Simulation summary

AlSb<sub>3</sub>V<sub>2</sub> in P-4m2
functional: r2SCAN
quadrupole coupling size (Al): 7.83 MHz
highest NQR line (Al): 2.35 MHz

V2MoMn3 in P4/mmm
functional: r2SCAN
quadrupole coupling size (Mo): 0.591 MHz
highest NQR line (Mo): 0.177 MHz

F<sub>4</sub>GaIn in C2/c
functional: r2SCAN
quadrupole coupling size (Ga): 26.2 MHz
highest NQR line (Ga): 13.1 MHz

GeO<sub>2</sub>V in C2/m
functional: r2SCAN+U
quadrupole coupling size (V): 8.89 MHz
highest NQR line (V): 1.83 MHz
field gradient Vzz (O): 3.98 ×10²¹ V/m²
field gradient's asymmetry (O): 0.27
quadrupole coupling size (O): 2.47 MHz
highest NQR line (O): 0.729 MHz

BiMg<sub>3</sub> in P6<sub>3</sub>/mmc
functional: r2SCAN
quadrupole coupling size (Bi): 126 MHz
highest NQR line (Bi): 21.0 MHz

EuKNaNbO<sub>5</sub> in P4/nmm
functional: r2SCAN
quadrupole coupling size (Na): 1.95 MHz
highest NQR line (Na): 0.974 MHz
field gradient Vzz (Nb): 9.40 ×10²¹ V/m²
field gradient's asymmetry (Nb): 0.00
quadrupole coupling size (Nb): 72.7 MHz
highest NQR line (Nb): 12.1 MHz

ScRhIn4Ga in P4/mmm
functional: r2SCAN
quadrupole coupling size (Ga): 12.6 MHz
highest NQR line (Ga): 6.28 MHz

AgCaGaSr in Amm2
functional: r2SCAN
quadrupole coupling size (Ca): 1.59 MHz
highest NQR line (Ca): 0.335 MHz
field gradient Vzz (Ag): 13.4 ×10²¹ V/m²
field gradient's asymmetry (Ag): 0.66
field gradient Vzz (Ga): 5.49 ×10²¹ V/m²
field gradient's asymmetry (Ga): 0.35

Co<sub>2</sub>Ge<sub>2</sub>ScY in P-3m1
functional: r2SCAN
quadrupole coupling size (Ge): 25.4 MHz
highest NQR line (Ge): 4.23 MHz

NaCr2RhO8 in C2/m
functional: r2SCAN
quadrupole coupling size (Cr): 8.12 MHz
highest NQR line (Cr): 4.23 MHz
field gradient Vzz (Rh): -3.75 ×10²¹ V/m²
field gradient's asymmetry (Rh): 0.15

Co<sub>2</sub>Li<sub>3</sub>NiO<sub>6</sub> in C2/m
functional: r2SCAN+U
quadrupole coupling size (Co): 19.9 MHz
highest NQR line (Co): 4.24 MHz

NaCuOsO5 in C2/c
functional: r2SCAN+U
quadrupole coupling size (Cu): 23.6 MHz
highest NQR line (Cu): 12.4 MHz

Ge<sub>3</sub>Ir<sub>4</sub>La<sub>2</sub>Ti in P-4m2
functional: r2SCAN
quadrupole coupling size (Ti): 9.58 MHz
highest NQR line (Ti): 2.05 MHz

Y3HgCd3Ga2 in P-62m
functional: r2SCAN
quadrupole coupling size (Ga): 25.6 MHz
highest NQR line (Ga): 12.8 MHz

KLaSiS4 in P21
functional: r2SCAN+rVV10
quadrupole coupling size (La): 38.8 MHz
highest NQR line (La): 7.60 MHz
field gradient Vzz (Si): -1.18 ×10²¹ V/m²
field gradient's asymmetry (Si): 0.49

K<sub>2</sub>Se<sub>6</sub>UZr<sub>2</sub> in C2/m
functional: r2SCAN+rVV10
quadrupole coupling size (Zr): 7.45 MHz
highest NQR line (Zr): 2.23 MHz

Sc3Pt2CuIn3 in P-62m
functional: r2SCAN
quadrupole coupling size (Cu): 20.5 MHz
highest NQR line (Cu): 10.2 MHz
field gradient Vzz (In): 8.58 ×10²¹ V/m²
field gradient's asymmetry (In): 0.80
quadrupole coupling size (In): 160 MHz
highest NQR line (In): 25.3 MHz

Mg2MnGa3 in Cmcm
functional: r2SCAN
quadrupole coupling size (Mn): 15.7 MHz
highest NQR line (Mn): 4.32 MHz

Ba<sub>2</sub>Bi<sub>2</sub>Zn in Ibam
functional: r2SCAN+rVV10
quadrupole coupling size (Zn): 1.93 MHz
highest NQR line (Zn): 0.572 MHz
field gradient Vzz (Bi): -35.7 ×10²¹ V/m²
field gradient's asymmetry (Bi): 0.19
quadrupole coupling size (Bi): 364 MHz
highest NQR line (Bi): 60.5 MHz

BaCsF<sub>4</sub>Li in Cmcm
functional: r2SCAN
quadrupole coupling size (Li): 0.075 MHz
highest NQR line (Li): 0.040 MHz
field gradient Vzz (Ba): -9.92 ×10²¹ V/m²
field gradient's asymmetry (Ba): 0.63
quadrupole coupling size (Ba): 56.6 MHz
highest NQR line (Ba): 30.1 MHz

MgNiZr in Cmcm
functional: r2SCAN
quadrupole coupling size (Zr): 14.2 MHz
highest NQR line (Zr): 4.05 MHz
field gradient Vzz (Ni): 5.21 ×10²¹ V/m²
field gradient's asymmetry (Ni): 0.13
quadrupole coupling size (Ni): 20.4 MHz
highest NQR line (Ni): 10.2 MHz

CIrRu<sub>2</sub>Sc in P4/mmm
functional: r2SCAN
quadrupole coupling size (Ru): 46.0 MHz
highest NQR line (Ru): 13.0 MHz
field gradient's asymmetry (C): 0.00

AsHMg<sub>2</sub> in P2<sub>1</sub>/m
functional: r2SCAN
quadrupole coupling size (H): 0.075 MHz
highest NQR line (H): 0.057 MHz

BiPdSb in Pmn2<sub>1</sub>
functional: r2SCAN+rVV10
quadrupole coupling size (Bi): 156 MHz
highest NQR line (Bi): 25.8 MHz
field gradient Vzz (Sb): 7.19 ×10²¹ V/m²
field gradient's asymmetry (Sb): 0.40
quadrupole coupling size (Sb): 94.4 MHz
highest NQR line (Sb): 27.5 MHz

Co<sub>2</sub>SnTi<sub>2</sub> in R-3m
functional: r2SCAN
quadrupole coupling size (Co): 4.05 MHz
highest NQR line (Co): 0.868 MHz
field gradient Vzz (Sn): -2.95 ×10²¹ V/m²
field gradient's asymmetry (Sn): 0.00

BiGaO<sub>3</sub> in R3c
functional: r2SCAN
quadrupole coupling size (Ga): 11.8 MHz
highest NQR line (Ga): 5.88 MHz
field gradient Vzz (O): -4.56 ×10²¹ V/m²
field gradient's asymmetry (O): 0.70
quadrupole coupling size (O): 2.82 MHz
highest NQR line (O): 0.784 MHz

Ba<sub>2</sub>ClO<sub>4</sub>V in Pbcm
functional: r2SCAN
quadrupole coupling size (Cl): 3.55 MHz
highest NQR line (Cl): 1.84 MHz

B<sub>4</sub>Ba<sub>2</sub>Ir<sub>2</sub>Rh<sub>3</sub> in Fmmm
functional: r2SCAN
quadrupole coupling size (B): 0.747 MHz
highest NQR line (B): 0.386 MHz

Li2TlAsBr6 in R-3
functional: r2SCAN+rVV10
quadrupole coupling size (Br): 205 MHz
highest NQR line (Br): 103 MHz

Bi<sub>3</sub>K<sub>3</sub>S<sub>8</sub>Sn in R-3m
functional: r2SCAN+rVV10
quadrupole coupling size (Bi): 37.0 MHz
highest NQR line (Bi): 5.93 MHz
field gradient Vzz (Sn): 1.19 ×10²¹ V/m²
field gradient's asymmetry (Sn): 0.00

Ge<sub>2</sub>InLa<sub>3</sub> in Immm
functional: r2SCAN
quadrupole coupling size (Ge): 26.7 MHz
highest NQR line (Ge): 4.09 MHz

Rb2PdHBr6 in C2/m
functional: r2SCAN+rVV10
quadrupole coupling size (H): 0.058 MHz
highest NQR line (H): 0.044 MHz